DFT results

r²SCAN+U gives monoclinic Cu$_2$PtO$_4$ in C2/m a T$_N$ of 38 K, a magnetic transition temperature from mean-field theory (MFT) of 72 K, a Θ$_{CW}$ of -25 K, a magnon bandwidth W of 51 meV, a maximum magnon velocity of 15 km s⁻¹ and a minimum spin-wave velocity of 0.32 km s⁻¹.
r²SCAN+U predicts that cubic NiThF$_6$ in Fm$\bar{3}$m has a T$_N$ of 1.6 K, a magnetic transition temperature from mean-field theory (MFT) of 2.2 K, a Θ$_{CW}$ of -2.6 K and a magnon bandwidth W of 0.62 meV.